{"compound": "inverse spinel Mg2SnO4", "space_group": "Imma", "system": "lithium at the magnesium position, Wyck. 4e, frac. coords [0, 0.25, 0.64]", "method": "r2SCAN with HSE06 band edges", "remark": "further charges may be stable", "unpaired electron count at charge 0": 1, "unpaired electron count at charge -1": 0.00}
{"compound": "wurtz-stannite Ag2CdGeS4", "system": "nitrogen at the sulfur position, site 2a: 0 0.38 0.87", "method": "r2SCAN with HSE06 band edges", "unpaired electron count at charge 0": 1, "unpaired electron count at charge -1": 0.00}
{"compound": "Ag2InGaTe4", "space_group": "I-4", "system": "Sn on In's site", "method": "r2SCAN+rVV10 with HSE06 band edges", "unpaired electron count at charge +1": 0.00, "unpaired electron count at charge 0": 1}
{"compound": "Cu6As4S9", "space_group": "P1", "system": "Cu on As's site, site 1a at 0.26 0.75 1.0", "method": "r2SCAN with HSE06 band edges", "remark": "further charges may be stable", "unpaired electron count at charge 0": 0.00, "unpaired electron count at charge -1": 1, "unpaired electron count at charge -2": 0.00}
{"compound": "rhombohedral Ba2SeS", "space_group": "R-3m", "system": "europium at the barium position", "method": "r2SCAN+rVV10 with HSE06 band edges", "unpaired electron count at charge +1": 6, "unpaired electron count at charge 0": 7}
{"compound": "monoclinic OsSbSe", "space_group": "P21/c", "system": "nitrogen at the selenium position", "method": "r2SCAN with HSE06 band edges", "remark": "further charges may be stable", "unpaired electron count at charge +2": 1, "unpaired electron count at charge +1": 0.00, "unpaired electron count at charge -1": 0.00}
{"compound": "tetragonal K2MgH4", "space_group": "I4/mmm", "system": "magnesium on the potassium site", "method": "r2SCAN with HSE06 band edges", "unpaired electron count at charge +1": 0.00, "unpaired electron count at charge 0": 1, "unpaired electron count at charge -1": 0.00}
{"compound": "Ba3MgNb2O9", "space_group": "P-3m1", "system": "Li on Mg's site", "method": "r2SCAN with HSE06 band edges", "unpaired electron count at charge +2": 1, "unpaired electron count at charge +1": 0.00, "unpaired electron count at charge -1": 0.00}
{"compound": "hexagonal HfS2", "space_group": "P63/mmc", "system": "cerium at the hafnium position", "method": "r2SCAN+rVV10 with HSE06 band edges", "unpaired electron count at charge 0": 0.00, "unpaired electron count at charge -1": 1}
{"compound": "orthorhombic Zn2SnO4", "space_group": "Cmmm", "system": "zinc on the tin site", "method": "r2SCAN with HSE06 band edges", "unpaired electron count at charge 0": 2, "unpaired electron count at charge -1": 1, "unpaired electron count at charge -2": 0.00}
{"compound": "orthorhombic La3AlO6", "space_group": "Cmc21", "system": "silicon at the aluminum position", "method": "r2SCAN with HSE06 band edges", "remark": "further charges may be stable", "unpaired electron count at charge +1": 0.00, "unpaired electron count at charge 0": 1}
{"compound": "wurtzite CdSe", "system": "silver at the cadmium position", "method": "r2SCAN+rVV10 with HSE06 band edges", "remark": "further charges may be stable", "unpaired electron count at charge 0": 1, "unpaired electron count at charge -1": 0.00}
{"compound": "Y2Mo3O12", "space_group": "Pba2", "system": "N on O's site, site 4c at 0.01 0.37 0.43", "method": "r2SCAN with HSE06 band edges", "unpaired electron count at charge +1": 2, "unpaired electron count at charge 0": 1, "unpaired electron count at charge -1": 0.00}
{"compound": "monoclinic Ge(SO3)2", "space_group": "P21/c", "system": "chlorine at the oxygen position, Wyck. 4e, frac. coords [0.3, 0.72, 0.59]", "method": "r2SCAN with HSE06 band edges", "unpaired electron count at charge +1": 0.00, "unpaired electron count at charge 0": 1, "unpaired electron count at charge -1": 0.00}
{"compound": "HgCdO2", "space_group": "C2/m", "system": "Hg on Cd's site", "method": "r2SCAN with HSE06 band edges", "remark": "The perfect crystal gains by a distortion that a defect or a carrier set off in another calculation, so it is probably unstable at 0 K, and these numbers are for the undistorted form", "unpaired electron count at charge +1": 1, "unpaired electron count at charge 0": 0.00}
{"compound": "YPS4", "space_group": "I41/acd", "system": "Ce on Y's site, site 8b at 0 0.25 0.12", "method": "r2SCAN with HSE06 band edges", "unpaired electron count at charge +1": 0.00, "unpaired electron count at charge 0": 1}
{"compound": "cubic YAlF6", "space_group": "Fm-3m", "system": "fluorine self-interstitial", "method": "r2SCAN with HSE06 band edges", "unpaired electron count at charge 0": 1, "unpaired electron count at charge -1": 0.00}
{"compound": "orthorhombic YB3O6", "space_group": "Ibam", "system": "vanadium at the yttrium position", "method": "r2SCAN with HSE06 band edges", "unpaired electron count at charge +2": 0.00, "unpaired electron count at charge +1": 1, "unpaired electron count at charge 0": 2, "unpaired electron count at charge -1": 3}
{"compound": "monoclinic GaPoBr", "space_group": "P21/c", "system": "polonium self-interstitial", "method": "r2SCAN+rVV10 with HSE06 band edges", "remark": "further charges may be stable", "unpaired electron count at charge +2": 0.00, "unpaired electron count at charge 0": 0.00, "unpaired electron count at charge -1": 1, "unpaired electron count at charge -2": 0.00}
{"compound": "tetragonal AlN", "space_group": "P42/mnm", "system": "nitrogen monovacancy", "method": "r2SCAN with HSE06 band edges", "unpaired electron count at charge +3": 0.00, "unpaired electron count at charge +2": 1, "unpaired electron count at charge +1": 0.00, "unpaired electron count at charge 0": 1}
{"compound": "monoclinic La2Ti2SiO9", "space_group": "C2/m", "system": "aluminum at the titanium position, Wyckoff position 4g (0, 0.24, 0)", "method": "r2SCAN with HSE06 band edges", "unpaired electron count at charge +1": 0.00, "unpaired electron count at charge 0": 1, "unpaired electron count at charge -1": 0.00}
{"compound": "orthorhombic Be2PN3", "space_group": "Cmc21", "system": "beryllium self-interstitial", "method": "r2SCAN with HSE06 band edges", "unpaired electron count at charge +2": 0.00, "unpaired electron count at charge 0": 0.00, "unpaired electron count at charge -1": 1}
{"compound": "cubic Ag3NbS4", "space_group": "P-43m", "system": "niobium self-interstitial", "method": "r2SCAN+rVV10 with HSE06 band edges", "remark": "further charges may be stable", "unpaired electron count at charge +2": 1, "unpaired electron count at charge +1": 2, "unpaired electron count at charge 0": 3}
{"compound": "triclinic Hf3ZrO8", "space_group": "P-1", "system": "oxygen self-interstitial", "method": "r2SCAN with HSE06 band edges", "unpaired electron count at charge +2": 0.00, "unpaired electron count at charge +1": 1, "unpaired electron count at charge 0": 0.00, "unpaired electron count at charge -2": 0.00}
{"compound": "Sr3O(CO4)", "space_group": "I4/mcm", "system": "F on O's site, site 4c at 0 0 0", "method": "r2SCAN with HSE06 band edges", "remark": "further charges may be stable", "unpaired electron count at charge +1": 0.00, "unpaired electron count at charge 0": 1}
{"compound": "orthorhombic BaF2", "space_group": "Pnma", "system": "fluorine monovacancy, multiplicity 4, Wyckoff letter c, fractional position 0.47, 0.25, 0.83", "method": "r2SCAN with HSE06 band edges", "unpaired electron count at charge +1": 0.00, "unpaired electron count at charge 0": 1, "unpaired electron count at charge -1": 0.00}
{"compound": "stannite-type Cu2ZnGeSe4", "system": "copper on the zinc site", "method": "r2SCAN with HSE06 band edges", "unpaired electron count at charge 0": 1, "unpaired electron count at charge -1": 0.00}
{"compound": "fibrous red P", "space_group": "P-1", "system": "interstitial Li", "method": "r2SCAN+rVV10 with HSE06 band edges", "unpaired electron count at charge +1": 0.00, "unpaired electron count at charge 0": 1}
{"compound": "tetragonal Sr2ZnN2", "space_group": "I4/mmm", "system": "zinc monovacancy", "method": "r2SCAN with HSE06 band edges", "unpaired electron count at charge +3": 1, "unpaired electron count at charge +2": 2, "unpaired electron count at charge +1": 1, "unpaired electron count at charge -2": 0.00}